First-principles data

When tetragonal Ga2SiTe in I-42d (temperature: 600, bands: hse06, carriers: holes, doping: 19) is calculated with strained cells' levels (r²SCAN, without spin-orbit coupling), the deformation potential E_def of the valence band is 1.8 eV. We ran strained cells' levels (r²SCAN, without spin-orbit coupling) on cubic MgCd3Se4 in P-43m and found that its deformation potential E_def of the valence band is 1.1 eV. When tetragonal BeZnSi2P4 in I-4 (temperature: 600, bands: hse06, carriers: holes, doping: 19) is calculated with strained cells' levels (r²SCAN, without spin-orbit coupling), the deformation potential E_def of the valence band is 2.0 eV.